HSE06+D3 gives Br3F (space group Cmc21) a unit cell volume of 502.2 Å³ and a number of formula units Z of 4. SCAN gives zinc-blende ZnSe (space group F-43m) a volume of the conventional unit cell of 179.8 Å³ and a number of atoms in the cell of 8. PW91 predicts that monoclinic AgS (space group C2/c) has a cell volume V (8 atoms) of 164.6 Å³. LDA predicts that monoclinic NiCl$_2$ (space group C2/m) (remark: not the ground state) has a cell volume V (6 atoms) of 108.1 Å³ and a volume per atom of 18.02 Å³. r2SCAN+rVV10 predicts that Cu2HfO3 (space group P21/c) has a cell volume V of 932.4 Å³ and a number of atoms in the cell of 72. PET-OMat-S (machine-learned potential) gives WCrO6 (space group P4mm) (remark: doubtful: it relaxed to a cell whose proportions differ from the given one's by over 8%) a unit cell volume (Z = 1) of 107.8 Å³. r²SCAN gives rhombohedral In$_2$SiS (space group R$\bar{3}$m) a unit-cell volume (hexagonal axes, 12 atoms) of 261.7 Å³. GGA-PBEsol gives triclinic YBi$_2$ScO$_6$ (space group P1) a unit-cell volume (20 atoms) of 299.5 Å³. r²SCAN gives hexagonal HfTi$_3$ (space group P6/mmm) a unit-cell volume of 224.4 Å³ and a number of formula units Z of 3. r2SCAN+U predicts that monoclinic MnAs$_2$O$_4$ (space group C2) has a volume of the conventional unit cell (28 atoms) of 435.7 Å³. r²SCAN predicts that cubic NiFe (space group Pm$\bar{3}$m) has a conventional cell volume (Z = 1) of 22.95 Å³. SevenNet-0 (machine-learned potential) predicts that ZnNiFe4O8 (space group R3m) has a unit cell volume (hexagonal axes) of 462.2 Å³ and a number of atoms in the cell of 42. GGA-PBEsol gives hexagonal Ni$_4$Bi$_3$Sb (space group P$\bar{6}$m2) a volume of the unit cell of 147.0 Å³ and a number of formula units Z of 1. r²SCAN gives orthorhombic NaLi$_2$AsO$_4$ (space group Pmn2$_1$) a volume of the conventional unit cell of 181.9 Å³ and a number of atoms in the cell of 16. HSE06+D3 predicts that C14 ScMn2 (space group P63/mmc) has a volume of the conventional unit cell (Z = 4) of 218.2 Å³. PET-MAD-S 1.6 (machine-learned potential) gives tetragonal Cu$_5$In$_4$ (space group I4/mmm) a unit cell volume (18 atoms) of 295.4 Å³.